Calculated properties

## monoclinic ZnTa2O6 (zinc tantalate) (C2/m)
r2SCAN shifted to the HSE06 gap results
long-wavelength index of refraction: 2.02
optical dielectric constant: 4.10
index of refraction n for 589 nm light: 2.06
double refraction at long wavelengths: 0.167
birefringence Δn at 589 nm: 0.179
Vd: 40